Calculations on Mn15Si8O32 (P1) with r²SCAN+U yield a unit cell volume of 638.0 Å³ and a number of atoms in the cell of 55. With r2SCAN, we obtain for Sm2Mn12P7 (P-6) a unit cell volume of 303.4 Å³, a number of atoms in the cell of 21 and a volume per atom of 14.45 Å³. With PET-OMAD-S+D3(BJ) (machine-learned potential), we obtain for NaZnAs (P4/nmm) a unit cell volume of 112.6 Å³ and a number of formula units Z of 2. Calculations on PrSc3B4O12 (R32) with MACE-MPA-0+D3(BJ) (machine-learned potential) yield a unit cell volume (hexagonal axes, Z = 3) of 668.8 Å³ and a volume per atom of 11.15 Å³. With r2SCAN, we obtain for CoNi5 (F-43m) a unit cell volume of 266.4 Å³ and a number of atoms in the cell of 24. With r²SCAN+rVV10, we obtain for Ag2Cd3 (P-3m1) a unit cell volume (Z = 1) of 95.90 Å³. Calculations on ordered ZnS0.75Se0.25 (I4/mmm) with mBEEF yield a unit cell volume of 273.8 Å³, a number of atoms in the cell of 16 and a volume per atom of 17.11 Å³. With r2SCAN, we obtain for Li2SO4·H2O (P2_1) a unit cell volume of 204.8 Å³, a number of formula units Z of 2 and a volume per atom of 10.24 Å³. Calculations on inverse Heusler Mn2CoSb with PBEsol yield a unit cell volume (Z = 4) of 205.3 Å³ and a volume per atom of 12.83 Å³. Calculations on GdPS (Pnma) with r2SCAN yield a unit cell volume (12 atoms) of 242.8 Å³ and a volume per atom of 20.23 Å³. With r2SCAN, we obtain for Ag2CuAsSe4 (I-42m) a unit cell volume of 389.8 Å³ and a number of formula units Z of 2. Calculations on Tl2SrCaBr6 (R3) with r²SCAN+rVV10 yield a unit cell volume (hexagonal axes, 30 atoms) of 1079 Å³.